{"formula": "Cs₂CuI₂Br₄", "sg": "I4/mmm", "xc": "r²SCAN+rVV10", "unsigned quadrupole coupling constant (QCC) of Cu [MHz]": 2.79, "max. NQR freq. (Cu) [MHz]": 1.39, "electric field gradient (EFG) V_zz at iodine nuclei [×10²¹ V/m²]": 136, "η_Q(I)": 0.00, "unsigned quadrupole coupling constant (QCC) of I [MHz]": 2254, "max. NQR freq. (I) [MHz]": 676}
{"formula": "Sc₂Au₄ZnSn", "sg": "R-3m", "xc": "r2SCAN", "ε_1 at 633 nm": -11, "ε_2 at 633 nm": 17}
{"formula": "Sc4Pb2C", "sg": "I4/mmm", "xc": "r2SCAN", "volumetric mass density [g/cm3]": 6.66, "decomposition energy (negative if stable) [meV/atom]": -20, "cohesive energy per atom [eV atom⁻¹]": 4.96, "Fermi-level density of states [per eV per atom]": 0.08}
{"formula": "Sr2AgSn3", "sg": "Fmmm", "xc": "r2SCAN", "λ at the reflectance dip [nm]": 420, "dip reflectivity R_dip [%]": 45}